Simulation summary

Mg12Nd (I4/mmm) was studied in r2SCAN meta-GGA, where its volume-specific absorption cross-section σ_abs/V of a small sphere in H₂O (400–700 nm) equals 8.7 μm²/μm³ and its volume-specific absorption cross-section σ_abs/V of a small sphere in H₂O (700–1350 nm) equals 2.7 μm²/μm³.
Within r2SCAN meta-GGA, LaMg2Ru (Pnma) is found to have a volume-specific absorption cross-section σ_abs/V of a small sphere in H₂O (400–700 nm) of 16 μm²/μm³ and a volume-specific absorption cross-section σ_abs/V of a small sphere in H₂O (700–1350 nm) of 6.2 μm²/μm³.
Ca2P3PdZn2 (P63/mmc) was studied in r2SCAN meta-GGA, where its volume-specific absorption cross-section σ_abs/V of a small sphere in H₂O (400–700 nm) equals 6.6 μm²/μm³ and its volume-specific absorption cross-section σ_abs/V of a small sphere in H₂O (700–1350 nm) equals 8.7 μm²/μm³.
Within r2SCAN meta-GGA, RuTa2Zr (Immm) is found to have a volume-specific absorption cross-section σ_abs/V of a small sphere in H₂O (400–700 nm) of 9.6 μm²/μm³ and a volume-specific absorption cross-section σ_abs/V of a small sphere in H₂O (700–1350 nm) of 3.5 μm²/μm³.
BaSr4Zn (P4/mmm) was studied in r2SCAN meta-GGA, where its volume-specific absorption cross-section σ_abs/V of a small sphere in H₂O (400–700 nm) equals 51 μm²/μm³ and its volume-specific absorption cross-section σ_abs/V of a small sphere in H₂O (700–1350 nm) equals 8.5 μm²/μm³.
Within r2SCAN meta-GGA, FeV5 (Cmmm) is found to have a volume-specific absorption cross-section σ_abs/V of a small sphere in H₂O (400–700 nm) of 11 μm²/μm³ and a volume-specific absorption cross-section σ_abs/V of a small sphere in H₂O (700–1350 nm) of 3.3 μm²/μm³.
Within r2SCAN meta-GGA, In4LaSr (Imm2) is found to have a volume-specific absorption cross-section σ_abs/V of a small sphere in H₂O (400–700 nm) of 14 μm²/μm³ and a volume-specific absorption cross-section σ_abs/V of a small sphere in H₂O (700–1350 nm) of 4.9 μm²/μm³.
Li3CdSi (Cmcm) was studied in r2SCAN meta-GGA, where its volume-specific absorption cross-section σ_abs/V of a small sphere in H₂O (400–700 nm) equals 9.0 μm²/μm³ and its volume-specific absorption cross-section σ_abs/V of a small sphere in H₂O (700–1350 nm) equals 11 μm²/μm³.
Ga2NiTb (Cmcm) was studied in r2SCAN meta-GGA, where its volume-specific absorption cross-section σ_abs/V of a small sphere in H₂O (400–700 nm) equals 17 μm²/μm³ and its volume-specific absorption cross-section σ_abs/V of a small sphere in H₂O (700–1350 nm) equals 4.8 μm²/μm³.
CuHfNiPt (I-4m2) was studied in r2SCAN meta-GGA, where its volume-specific absorption cross-section σ_abs/V of a small sphere in H₂O (400–700 nm) equals 11 μm²/μm³ and its volume-specific absorption cross-section σ_abs/V of a small sphere in H₂O (700–1350 nm) equals 3.9 μm²/μm³.
Within r2SCAN meta-GGA, La3Ni2Zn2 (C2/m) is found to have a volume-specific absorption cross-section σ_abs/V of a small sphere in H₂O (400–700 nm) of 19 μm²/μm³ and a volume-specific absorption cross-section σ_abs/V of a small sphere in H₂O (700–1350 nm) of 5.1 μm²/μm³.
Sc4AuC2S (P-6m2) was studied in r2SCAN meta-GGA, where its volume-specific absorption cross-section σ_abs/V of a small sphere in H₂O (400–700 nm) equals 13 μm²/μm³ and its volume-specific absorption cross-section σ_abs/V of a small sphere in H₂O (700–1350 nm) equals 4.3 μm²/μm³.
Within r2SCAN meta-GGA, AgZnZr (P63/mmc) is found to have a volume-specific absorption cross-section σ_abs/V of a small sphere in H₂O (400–700 nm) of 15 μm²/μm³ and a volume-specific absorption cross-section σ_abs/V of a small sphere in H₂O (700–1350 nm) of 3.2 μm²/μm³.
As2CuLa2O2Zn (P-4m2) was studied in r2SCAN meta-GGA, where its volume-specific absorption cross-section σ_abs/V of a small sphere in H₂O (400–700 nm) equals 2.4 μm²/μm³ and its volume-specific absorption cross-section σ_abs/V of a small sphere in H₂O (700–1350 nm) equals 12 μm²/μm³.
IrPd3 (I4/mmm) was studied in r2SCAN meta-GGA, where its volume-specific absorption cross-section σ_abs/V of a small sphere in H₂O (400–700 nm) equals 9.4 μm²/μm³ and its volume-specific absorption cross-section σ_abs/V of a small sphere in H₂O (700–1350 nm) equals 1.8 μm²/μm³.
Within r2SCAN meta-GGA, CrNiTi2 (P4/mmm) is found to have a volume-specific absorption cross-section σ_abs/V of a small sphere in H₂O (400–700 nm) of 10 μm²/μm³ and a volume-specific absorption cross-section σ_abs/V of a small sphere in H₂O (700–1350 nm) of 5.2 μm²/μm³.
PdPt2Rh4 (R-3m) was studied in r2SCAN meta-GGA, where its volume-specific absorption cross-section σ_abs/V of a small sphere in H₂O (400–700 nm) equals 7.8 μm²/μm³ and its volume-specific absorption cross-section σ_abs/V of a small sphere in H₂O (700–1350 nm) equals 1.4 μm²/μm³.
Within r2SCAN meta-GGA, La2PdPtGe4 (Amm2) is found to have a volume-specific absorption cross-section σ_abs/V of a small sphere in H₂O (400–700 nm) of 17 μm²/μm³ and a volume-specific absorption cross-section σ_abs/V of a small sphere in H₂O (700–1350 nm) of 6.6 μm²/μm³.
YTa3C4 (Cmmm) was studied in r2SCAN meta-GGA, where its volume-specific absorption cross-section σ_abs/V of a small sphere in H₂O (400–700 nm) equals 15 μm²/μm³ and its volume-specific absorption cross-section σ_abs/V of a small sphere in H₂O (700–1350 nm) equals 11 μm²/μm³.
Within r2SCAN meta-GGA, HfRhPdCu (Pmmm) is found to have a volume-specific absorption cross-section σ_abs/V of a small sphere in H₂O (400–700 nm) of 6.8 μm²/μm³ and a volume-specific absorption cross-section σ_abs/V of a small sphere in H₂O (700–1350 nm) of 1.8 μm²/μm³.
Within r2SCAN+rVV10, HfNTe (Pmmn) is found to have a volume-specific absorption cross-section σ_abs/V of a small sphere in H₂O (400–700 nm) of 18 μm²/μm³ and a volume-specific absorption cross-section σ_abs/V of a small sphere in H₂O (700–1350 nm) of 11 μm²/μm³.
Within r2SCAN meta-GGA, H6Rh3Y (R32) is found to have a volume-specific absorption cross-section σ_abs/V of a small sphere in H₂O (400–700 nm) of 24 μm²/μm³ and a volume-specific absorption cross-section σ_abs/V of a small sphere in H₂O (700–1350 nm) of 8.2 μm²/μm³.
Mg2NiIr3Ge4 (P-4m2) was studied in r2SCAN meta-GGA, where its volume-specific absorption cross-section σ_abs/V of a small sphere in H₂O (400–700 nm) equals 20 μm²/μm³ and its volume-specific absorption cross-section σ_abs/V of a small sphere in H₂O (700–1350 nm) equals 5.2 μm²/μm³.
Within r2SCAN meta-GGA, Ca2In3Ni (Pmm2) is found to have a volume-specific absorption cross-section σ_abs/V of a small sphere in H₂O (400–700 nm) of 28 μm²/μm³ and a volume-specific absorption cross-section σ_abs/V of a small sphere in H₂O (700–1350 nm) of 6.2 μm²/μm³.
Within r2SCAN+rVV10, Bi6Ni2Pt (P-31m) is found to have a volume-specific absorption cross-section σ_abs/V of a small sphere in H₂O (400–700 nm) of 11 μm²/μm³ and a volume-specific absorption cross-section σ_abs/V of a small sphere in H₂O (700–1350 nm) of 2.9 μm²/μm³.
Within r2SCAN meta-GGA, Au4BaCaMg2 (R-3m) is found to have a volume-specific absorption cross-section σ_abs/V of a small sphere in H₂O (400–700 nm) of 32 μm²/μm³ and a volume-specific absorption cross-section σ_abs/V of a small sphere in H₂O (700–1350 nm) of 6.0 μm²/μm³.
As4Hf2ScY (P2/m) was studied in r2SCAN meta-GGA, where its volume-specific absorption cross-section σ_abs/V of a small sphere in H₂O (400–700 nm) equals 13 μm²/μm³ and its volume-specific absorption cross-section σ_abs/V of a small sphere in H₂O (700–1350 nm) equals 13 μm²/μm³.
Within r2SCAN meta-GGA, CoFeSi2Sr (I-4m2) is found to have a volume-specific absorption cross-section σ_abs/V of a small sphere in H₂O (400–700 nm) of 17 μm²/μm³ and a volume-specific absorption cross-section σ_abs/V of a small sphere in H₂O (700–1350 nm) of 6.3 μm²/μm³.
Within r2SCAN meta-GGA, GeRu4V3 (R-3m) is found to have a volume-specific absorption cross-section σ_abs/V of a small sphere in H₂O (400–700 nm) of 6.9 μm²/μm³ and a volume-specific absorption cross-section σ_abs/V of a small sphere in H₂O (700–1350 nm) of 2.3 μm²/μm³.
GaRhSr (Pnma) was studied in r2SCAN meta-GGA, where its volume-specific absorption cross-section σ_abs/V of a small sphere in H₂O (400–700 nm) equals 22 μm²/μm³ and its volume-specific absorption cross-section σ_abs/V of a small sphere in H₂O (700–1350 nm) equals 6.0 μm²/μm³.
Within r2SCAN meta-GGA, Sc2HfAl6 (P6/mmm) is found to have a volume-specific absorption cross-section σ_abs/V of a small sphere in H₂O (400–700 nm) of 11 μm²/μm³ and a volume-specific absorption cross-section σ_abs/V of a small sphere in H₂O (700–1350 nm) of 5.6 μm²/μm³.
Within r2SCAN meta-GGA, CrFeAl2 (Fm-3m) is found to have a volume-specific absorption cross-section σ_abs/V of a small sphere in H₂O (400–700 nm) of 14 μm²/μm³ and a volume-specific absorption cross-section σ_abs/V of a small sphere in H₂O (700–1350 nm) of 9.5 μm²/μm³.